CaAgP (space group #62) by DFT-r2SCAN => rms displacement at 298 K (Ca, a) 0.090 Å, rms displacement at 298 K (Ca, b) 0.091 Å, rms displacement at 298 K (Ca, c) 0.089 Å, rms displacement at 298 K (Ag, a) 0.131 Å, rms displacement at 298 K (Ag, b) 0.111 Å, rms displacement at 298 K (Ag, c) 0.100 Å
YCuOTe (space group #129) by DFT-r2SCAN => rms displacement at 298 K (Y, c) 0.089 Å, rms displacement at 298 K (Y, perpendicular to c) 0.077 Å, rms displacement at 298 K (Cu, c) 0.132 Å, rms displacement at 298 K (Cu, perpendicular to c) 0.161 Å, rms displacement at 298 K (O, c) 0.096 Å, rms displacement at 298 K (O, perpendicular to c) 0.077 Å
MgZnO2 (space group Pmc21) by DFT-r2SCAN => rms displacement at 298 K (O, a) 0.080 Å, rms displacement at 298 K (O, b) 0.079 Å, rms displacement at 298 K (O, c) 0.083 Å
MgRuO4 (space group #13) by DFT-r2SCAN => rms displacement at 298 K (Mg, a) 0.077 Å, rms displacement at 298 K (Mg, b) 0.080 Å, rms displacement at 298 K (Mg, c) 0.072 Å, rms displacement at 298 K (Ru, a) 0.063 Å, rms displacement at 298 K (Ru, b) 0.057 Å, rms displacement at 298 K (Ru, c) 0.054 Å
MgMnSc4S8 (space group #160) by DFT-r2SCAN => rms displacement at 298 K (S, c) 0.099 Å, rms displacement at 298 K (S, perpendicular to c) 0.099 Å
MgMnGa4Se8 (space group #5) by r²SCAN+rVV10 => rms displacement at 298 K (Ga, a) 0.112 Å, rms displacement at 298 K (Ga, b) 0.104 Å, rms displacement at 298 K (Ga, c) 0.109 Å, rms displacement at 298 K (Se, a) 0.110 Å, rms displacement at 298 K (Se, b) 0.110 Å, rms displacement at 298 K (Se, c) 0.107 Å
La2Cu(SeO3)4 (space group #14) by DFT-r2SCAN => rms displacement at 298 K (La, a) 0.106 Å, rms displacement at 298 K (La, b) 0.082 Å, rms displacement at 298 K (La, c) 0.081 Å, rms displacement at 298 K (Cu, a) 0.120 Å, rms displacement at 298 K (Cu, b) 0.169 Å, rms displacement at 298 K (Cu, c) 0.094 Å
Zn2Mn(PO4)2 (space group #14) by r²SCAN+U => rms displacement at 298 K (P, a) 0.075 Å, rms displacement at 298 K (P, b) 0.080 Å, rms displacement at 298 K (P, c) 0.085 Å, rms displacement at 298 K (O, a) 0.106 Å, rms displacement at 298 K (O, b) 0.102 Å, rms displacement at 298 K (O, c) 0.108 Å
copper arsenate (Cu3(AsO4)2) (space group #2) by DFT-r2SCAN => rms displacement at 298 K (Cu, a) 0.096 Å, rms displacement at 298 K (Cu, b) 0.112 Å, rms displacement at 298 K (Cu, c) 0.083 Å, rms displacement at 298 K (As, a) 0.071 Å, rms displacement at 298 K (As, b) 0.081 Å, rms displacement at 298 K (As, c) 0.072 Å
Ga2AlN3 (space group #44) by DFT-r2SCAN => rms displacement at 298 K (Ga, a) 0.057 Å, rms displacement at 298 K (Ga, b) 0.057 Å, rms displacement at 298 K (Ga, c) 0.057 Å, rms displacement at 298 K (Al, a) 0.057 Å, rms displacement at 298 K (Al, b) 0.056 Å, rms displacement at 298 K (Al, c) 0.057 Å
potassium diselenide (K2Se2) (space group #189) by r²SCAN+rVV10 => rms displacement at 298 K (K, c) 0.163 Å, rms displacement at 298 K (K, perpendicular to c) 0.150 Å, rms displacement at 298 K (Se, c) 0.136 Å, rms displacement at 298 K (Se, perpendicular to c) 0.157 Å
MnTi4(PO4)6 (space group #148) by r²SCAN+U => rms displacement at 298 K (O, c) 0.104 Å, rms displacement at 298 K (O, perpendicular to c) 0.104 Å
Ba2ScO3F (space group I4mm) by DFT-r2SCAN => rms displacement at 298 K (F, c) 0.094 Å, rms displacement at 298 K (F, perpendicular to c) 0.140 Å
MgCd2O3 (space group #36) by DFT-r2SCAN => rms displacement at 298 K (Mg, a) 0.088 Å, rms displacement at 298 K (Mg, b) 0.088 Å, rms displacement at 298 K (Mg, c) 0.099 Å, rms displacement at 298 K (Cd, a) 0.099 Å, rms displacement at 298 K (Cd, b) 0.101 Å, rms displacement at 298 K (Cd, c) 0.119 Å
BaFe(SO4)2 (space group P-1) by r²SCAN+U => rms displacement at 298 K (S, a) 0.084 Å, rms displacement at 298 K (S, b) 0.083 Å, rms displacement at 298 K (S, c) 0.095 Å, rms displacement at 298 K (O, a) 0.114 Å, rms displacement at 298 K (O, b) 0.113 Å, rms displacement at 298 K (O, c) 0.124 Å
Ag2HgSI2 (space group #36) by r²SCAN+rVV10 => rms displacement at 298 K (Ag, a) 0.216 Å, rms displacement at 298 K (Ag, b) 0.249 Å, rms displacement at 298 K (Ag, c) 0.273 Å, rms displacement at 298 K (Hg, a) 0.206 Å, rms displacement at 298 K (Hg, b) 0.194 Å, rms displacement at 298 K (Hg, c) 0.158 Å
C7H7NO6Zn (space group #15) by r²SCAN+rVV10 => rms displacement at 298 K (Zn, a) 0.105 Å, rms displacement at 298 K (Zn, b) 0.101 Å, rms displacement at 298 K (Zn, c) 0.132 Å, rms displacement at 298 K (C, a) 0.093 Å, rms displacement at 298 K (C, b) 0.095 Å, rms displacement at 298 K (C, c) 0.143 Å
HfAu (space group P4/nmm) by DFT-r2SCAN => rms displacement at 298 K (Hf, c) 0.064 Å, rms displacement at 298 K (Hf, perpendicular to c) 0.065 Å, rms displacement at 298 K (Au, c) 0.073 Å, rms displacement at 298 K (Au, perpendicular to c) 0.078 Å
NaZnP (space group #129) by DFT-r2SCAN => rms displacement at 298 K (Na, c) 0.122 Å, rms displacement at 298 K (Na, perpendicular to c) 0.136 Å, rms displacement at 298 K (Zn, c) 0.111 Å, rms displacement at 298 K (Zn, perpendicular to c) 0.100 Å, rms displacement at 298 K (P, c) 0.093 Å, rms displacement at 298 K (P, perpendicular to c) 0.093 Å
NaCuC2 (space group #123) by DFT-r2SCAN => rms displacement at 298 K (Na, c) 0.212 Å, rms displacement at 298 K (Na, perpendicular to c) 0.137 Å, rms displacement at 298 K (Cu, c) 0.091 Å, rms displacement at 298 K (Cu, perpendicular to c) 0.167 Å, rms displacement at 298 K (C, c) 0.094 Å, rms displacement at 298 K (C, perpendicular to c) 0.140 Å
Cs3AlGe2O7 (space group C2/c) by DFT-r2SCAN => rms displacement at 298 K (Cs, a) 0.140 Å, rms displacement at 298 K (Cs, b) 0.148 Å, rms displacement at 298 K (Cs, c) 0.147 Å, rms displacement at 298 K (Al, a) 0.108 Å, rms displacement at 298 K (Al, b) 0.099 Å, rms displacement at 298 K (Al, c) 0.094 Å
Ni(H2PO4)2·2H2O (space group #14) by r²SCAN+U+rVV10 => rms displacement at 298 K (P, a) 0.091 Å, rms displacement at 298 K (P, b) 0.085 Å, rms displacement at 298 K (P, c) 0.077 Å, rms displacement at 298 K (O, a) 0.116 Å, rms displacement at 298 K (O, b) 0.117 Å, rms displacement at 298 K (O, c) 0.107 Å
Tl2Au4S3 (space group #59) by DFT-r2SCAN => rms displacement at 298 K (S, a) 0.177 Å, rms displacement at 298 K (S, b) 0.144 Å, rms displacement at 298 K (S, c) 0.143 Å
Ba2HfMoO6 (space group I4/mmm) by r²SCAN+U => rms displacement at 298 K (O, c) 0.084 Å, rms displacement at 298 K (O, perpendicular to c) 0.085 Å